First-principles data

compound	theory	result
Ni3P(110) [I-4] on a TmTl(110) [Pm-3m] substrate	r2SCAN+rVV10	work of separation 2.65 J m-2; shortest nearest-neighbor distance across the interface 2.61 angstrom; CPD 0.98 eV
LaLuO3(100) [Pnma] on an Al2O3(100) [C2/m] substrate	r2SCAN+rVV10	work of separation 1.38 J m-2; shortest nearest-neighbor distance across the interface 1.85 angstrom; interfacial dipole -1.07 eV
R-3m PtCoO2(0001) on P63mc MoN(11-20)	r2SCAN+rVV10	work of separation 5.42 J m-2; shortest nearest-neighbor distance across the interface 2.04 angstrom; CPD 1.05 eV
BaSe(100) [Fm-3m] on a BaMg2Bi2(10-11) [P-3m1] substrate	r2SCAN+rVV10	work of separation 0.706 J m-2; shortest nearest-neighbor distance across the interface 2.67 angstrom; interfacial dipole -0.820 eV